Calculated properties

## Ag2BeSiSe4 in I-4
HSE results
electronic permittivity: 6.46
refractive index: 2.54
birefringence: 0.079
reflectance below the gap: 0.189
electronic polarisability: 27.5 Å³ per formula unit

## BaSr₂Sb₂ (barium strontium antimonide) in P-3m1
r2SCAN+SOC results
remark: The undoped crystal's own electrons and holes change the coefficient by 10 μV/K or more up to 10¹⁸ per cm³ at 900 K, and the second set's often at heavier doping and lower temperature too. Those values hang on the gap, and on giving electrons and holes the same relaxation time. r2SCAN usually makes a gap too narrow. HSE06 gives these bands a gap of 1.58 eV
undoped conductivity over relaxation time (a, 900 K): 0.0019 ×10¹⁸ per Ω m s
undoped conductivity over relaxation time (c, 900 K): 0.0028 ×10¹⁸ per Ω m s

## W₃Mo₄Mn intermetallic in Im-3m
PBEsol+DMFT at 600 K with a fixed double counting results
magnetic ions' share of the states at the poorer edge of the gap by DMFT, taken as 0 if there is no gap or a wide band sets it: 0.00 %

## ScNi₆In₆ intermetallic in P6/mmm
r²SCAN results
shear modulus: 50 GPa
Young's modulus: 133 GPa

## Ca₂UN₃ (calcium uranium nitride) in Immm
r2SCAN shifted to the HSE06 gap results
refractive index at 589 nm (along a): 2.71
refractive index at 589 nm (along b): 2.67
refractive index at 589 nm (along c): 2.50

## trigonal SiO₂(01-11) on top of BeS(110)
r2SCAN+rVV10 with HSE06 band edges results
valence offset (film less substrate): -2.79 eV
conduction offset (film less substrate): 0.991 eV

## KLiAgF₆ (potassium lithium silver fluoride) in C2
r²SCAN results
hole mass (at 3° from a): 9.5 m_e
hole mass (along b): 33 m_e

## Al₆Ge₅ (aluminum germanide) in R-3c
HSE results
lattice thermal conductivity in its best direction at 300 K by the Boltzmann equation in HSE06: 6.94 W/(m K)

## Sr₅P₉ (strontium phosphide) in Fdd2
r²SCAN results
states at the Fermi level per eV per atom of its element (Sr 4d): 0.15
states at the Fermi level per eV per atom of its element (P 3p): 0.27

## RuO2 in P42/mnm
MS2 results
remark: without LO-TO splitting
highest zone-center phonon frequency: 713 cm⁻¹
lab value: highest zone-centre phonon 716 cm⁻¹ (rutile, single crystal, B2g, highest of Raman-active modes only, Raman scattering)

## Au2AgAl in Immm
GGA-PBEsol results
volume: 16.4 Å³ per atom

## Sr₆N₃Br₂Cl in P-3m1
HSE results
calculated band gap: 2.93 eV

## Ruddlesden–Popper Sr3V2O7 in I4/mmm
PBEsol+DMFT at 600 K results
magnetic ions' share of the states at the poorer edge of the gap by DMFT, taken as 0 if there is no gap or a wide band sets it: 0.00 %

## thallium gallium diselenide in I4/mcm
r2SCAN+rVV10 shifted to the HSE06 gap results
calculated onset above band gap: 1.08 eV
onset of direct absorption at 10 per μm: 2.62 eV
direct absorption at 589 nm: 1.4 per μm
efficiency of an ideal solar cell 0.5 μm thick by direct absorption: 9.6 %

## Ti₃Ni₂In₃ intermetallic in P-62m
r²SCAN results
mean Bader charge (Ti): 1.23 e
mean Bader charge (Ni): -1.18 e
mean Bader charge (In): -0.45 e

## C₁₄H₁₇Cl₃CuN₂O₂ in P-1
r2SCAN+rVV10 results
field gradient Vzz (Cu): -4.66 ×10²¹ V/m²
field gradient's asymmetry (Cu): 0.30
quadrupole coupling size (Cu): 24.8 MHz
highest NQR line (Cu): 12.6 MHz

## Gd6UO12 in R-3
r2SCAN shifted to the HSE06 gap results
refractive index at 589 nm (across c): 2.07
refractive index at 589 nm (along c): 2.02

## AgCuHgSnS₄ in I-4, hole carriers
r2SCAN+SOC results
remark: The undoped crystal's own electrons and holes change the coefficient by 10 μV/K or more up to 10¹⁹ per cm³ at 300 K, up to 10²⁰ at 600 K and up to 10²⁰ at 900 K, and the second set's often at heavier doping and lower temperature too. Those values, of which some even have their sign reversed, hang on the gap, and on giving electrons and holes the same relaxation time. r2SCAN usually makes a gap too narrow. HSE06 gives these bands a gap of 0.72 eV
Seebeck coefficient at 600 K (doping 1e+18 per cm³): -54 μV/K
Seebeck coefficient at 600 K (doping 1e+19 per cm³): 18 μV/K
Seebeck coefficient at 600 K (doping 1e+20 per cm³): 255 μV/K
Seebeck coefficient at 600 K (doping 1e+21 per cm³): 130 μV/K

## CoMn₃MoN₅ (cobalt manganese molybdenum nitride) in P6₃mc
r²SCAN results
largest atomic moment: 3.55 μB
lead of parallel spins over the best other order: -129 meV per magnetic atom

## La5RuZn2 in Pbam
r²SCAN results
nearest neighbours (La–Ru): 2.63 Å
nearest neighbours (La–Zn): 3.11 Å

## W(110) on ThO2(110) (fluorite structure)
r2SCAN+rVV10 results
remark: this method failed a lab check: a work of adhesion's change between two substrates
work of separation: 1.59 J/m²
work of adhesion (at most twice the metal's surface energy): 1.59 J/m²
contact angle: 126 degrees

## CaPbO3 in Pnma, (010) surface, ending in CaO over O, from the bulk band edges
HSE results
surface ionization energy: 5.87 eV

## Sr₂GeSe₃ in P-3m1, with the lattice vectors of Sr₂SnSe₃
GGA-PBEsol results
calculated band gap: 1.41 eV

## Cs₆OTe₂ in P-3m1
r²SCAN results
lowest optical phonon at the zone centre (negative if imaginary): 20.31 cm⁻¹
mean electronic relative permittivity: 4.029
long-wavelength refractive index (mean over directions): 2.007
birefringence (extraordinary less ordinary index): 0.005

## Ca₈Mg₂Rh intermetallic in C2/m
r²SCAN results
unscreened plasma energy of free electrons: 2.96 eV
least unscreened plasma energy over polarisations: 2.76 eV
lowest plasmon: 9.19 eV
plasmonic quality −ε1/ε2 at 633 nm: 1.1
sunlight absorbed by an opaque piece: 30 %
daylight through a 10 nm film: 54 %

## Rb₂Pd₃ThS₆ (rubidium palladium thorium sulfide) in Fmmm
r2SCAN+rVV10 results
energy above hull: 0.0 meV/atom
cohesive energy: 4.55 eV/atom
density: 5.03 g/cm³
formation energy with spin-orbit coupling: -1.230 eV/atom

## SrLa5Zn4 in P4/mmm
r²SCAN results
log moment slope with log volume: 0.61
hydrostatic bulk modulus: 33.1 GPa

## YPt7 in Fm-3m
r²SCAN results
elastic constant (C11): 279 GPa
elastic constant (C12): 194 GPa
elastic constant (C44): 74.8 GPa

## UOS in P4/nmm
GGA-PBEsol results
shear modulus (Hill average): 60.46 GPa
Young's modulus (Hill average): 158.7 GPa
elastic constant C11: 231.9 GPa
elastic constant C12: 101.1 GPa
elastic constant C13: 103.5 GPa
elastic constant C33: 194.0 GPa

## TiTa3Ge2C2 in P3m1
r²SCAN results
colour CIELAB (L*): 76
colour CIELAB (a*): 0.00
colour CIELAB (b*): 5
colour CIELAB (C*): 5

## Zr2Rh2AsP in P-4m2
SevenNet-0 (machine-learned potential) results
bulk modulus: 145 GPa

## CrMn2 in P-3m1
r²SCAN results
reflectance (450 nm): 38 %
reflectance (550 nm): 28 %
reflectance (633 nm): 28 %
reflectance (650 nm): 32 %